First-principles data

Calculations on Cs2TiCl2Br4 (I4/mmm, #139) with BLYP (remark: doubtful: it includes the strain energy of another functional's geometry) yield an enthalpy of formation of -1.9 eV/atom.
With r²SCAN, we obtain for La4RuAg (F-43m, #216) an enthalpy of formation of -0.3 eV/atom.
With HSE06, we obtain for Sc2PSe (P4/mmm, #123) (remark: doubtful: it includes the strain energy of another functional's geometry) an enthalpy of formation of -1.8 eV/atom.
Calculations on Ta2VMnCo2 (C2/m) with optPBE-vdW yield an enthalpy of formation of -0.3 eV/atom.